{"formula": "non-crystalline silicon aluminum oxynitride (Si0.71Al0.29O0.397N0.972)", "xc": "r²SCAN+rVV10", "remark": "a learned potential made the glass", "density [g/cm³]": 2.98}
{"formula": "HfSe2S", "sg": "P-1", "xc": "r2SCAN meta-GGA", "density [g/cm³]": 6.60, "cohesive energy [eV/atom]": 4.85}